Computed values

Bi₂Ba₂O₅ (space group P2₁/c, monoclinic) by AMSET without the carriers' screening of phonons (r²SCAN's bands fitted to HSE06's, with spin-orbit coupling) → fraction of electron scattering due to polar phonons in the pure crystal at 900 K 98 %, best-to-worst-axis S²σ ratio at 900 K from AMSET, at the electron concentration that maximizes the best-axis S²σ 5.2, maximum n-type power factor along the best axis at 900 K (AMSET) 2.6 μW/(cm K²), n-type electrical conductivity from AMSET at a carrier density of 10¹⁹ cm⁻³ and T = 900 K 4 S/cm, electron drift mobility μ computed using AMSET at a carrier density of 10¹⁹ cm⁻³ and 900 K 2 cm²/Vs